First-principles data

1. rhombohedral HgZnTeSe (R3m): Boltzmann equation in r2SCAN+rVV10 relative coherence contribution to the lattice thermal conductivity at 300 K (BTE, r2SCAN) 4.95 %, ratio of maximum to minimum directional lattice thermal conductivity at 300 K from the Boltzmann transport equation with the r2SCAN functional 1.83, worst-direction phonon thermal conductivity kph at 300 K (Boltzmann transport, r2SCAN) 0.91 W/(m K), ⟨Γ/ω⟩ (phonon BTE, r2SCAN, 300 K) 4.95 %, r²SCAN+rVV10 κl,avg at T = 300 K 1.41 W/(m K)
2. scheelite-type BaMoO₄ (I4₁/a): Boltzmann equation in r2SCAN relative coherence contribution to the lattice thermal conductivity at 300 K (BTE, r2SCAN) 8.92 %, ratio of maximum to minimum directional lattice thermal conductivity at 300 K from the Boltzmann transport equation with the r2SCAN functional 1.24, lowest directional κL at 300 K (r2SCAN) 2.23 W/(m K), ⟨Γ/ω⟩ (phonon BTE, r2SCAN, 300 K) 2.37 %, Tr(κL)/3 at 300 K from DFT (r2SCAN) and the Boltzmann transport equation 2.58 W/(m K)
3. GaAl3N4 (Pm): Boltzmann equation in r2SCAN relative coherence contribution to the lattice thermal conductivity at 300 K (BTE, r2SCAN) 0.00 %, ratio of maximum to minimum directional lattice thermal conductivity at 300 K from the Boltzmann transport equation with the r2SCAN functional 1.42, worst-direction phonon thermal conductivity kph at 300 K (Boltzmann transport, r2SCAN) 123.10 W/(m K), ⟨Γ/ω⟩ (phonon BTE, r2SCAN, 300 K) 0.20 %, Tr(κL)/3 (r2SCAN, T = 300 K) 142.9 W/(m K)
4. orthorhombic Cu₂MgSiS₄ (Pmn2₁): Boltzmann equation in r2SCAN relative coherence contribution to the lattice thermal conductivity at 300 K (BTE, r2SCAN) 3.72 %, ratio of maximum to minimum directional lattice thermal conductivity at 300 K from the Boltzmann transport equation with the r2SCAN functional 1.28, lowest directional κL at 300 K (r2SCAN) 4.15 W/(m K), ⟨Γ/ω⟩ (phonon BTE, r2SCAN, 300 K) 2.71 %, Tr(κL)/3 at 300 K from DFT (r2SCAN) and the Boltzmann transport equation 4.80 W/(m K)
5. orthorhombic YWB₄ (Pbam): Boltzmann equation in r2SCAN relative coherence contribution to the lattice thermal conductivity at 300 K (BTE, r2SCAN) 1.85 %, ⟨Γ/ω⟩ (phonon BTE, r2SCAN, 300 K) 0.35 %
6. orthorhombic MgGaF₅ (C222₁): Boltzmann equation in r2SCAN relative coherence contribution to the lattice thermal conductivity at 300 K (BTE, r2SCAN) 8.05 %, ratio of maximum to minimum directional lattice thermal conductivity at 300 K from the Boltzmann transport equation with the r2SCAN functional 1.32, worst-direction phonon thermal conductivity kph at 300 K (Boltzmann transport, r2SCAN) 5.26 W/(m K), ⟨Γ/ω⟩ (phonon BTE, r2SCAN, 300 K) 2.00 %, Tr(κL)/3 (r2SCAN, T = 300 K) 5.95 W/(m K)
7. orthorhombic Mg₃WN₄ (Pmn2₁): Boltzmann equation in r2SCAN relative coherence contribution to the lattice thermal conductivity at 300 K (BTE, r2SCAN) 0.63 %, ratio of maximum to minimum directional lattice thermal conductivity at 300 K from the Boltzmann transport equation with the r2SCAN functional 1.32, lowest directional κL at 300 K (r2SCAN) 31.7 W/(m K), ⟨Γ/ω⟩ (phonon BTE, r2SCAN, 300 K) 0.66 %, Tr(κL)/3 at 300 K from DFT (r2SCAN) and the Boltzmann transport equation 37.40 W/(m K)
8. tetragonal ZnBeSe₂ (I4̄2d): Boltzmann equation in r2SCAN+rVV10 relative coherence contribution to the lattice thermal conductivity at 300 K (BTE, r2SCAN) 0.92 %, ratio of maximum to minimum directional lattice thermal conductivity at 300 K from the Boltzmann transport equation with the r2SCAN functional 1.03, worst-direction phonon thermal conductivity kph at 300 K (Boltzmann transport, r2SCAN) 18.14 W/(m K), ⟨Γ/ω⟩ (phonon BTE, r2SCAN, 300 K) 0.51 %, Tr(κL)/3 at 300 K from DFT (r2SCAN) and the Boltzmann transport equation 18.52 W/(m K)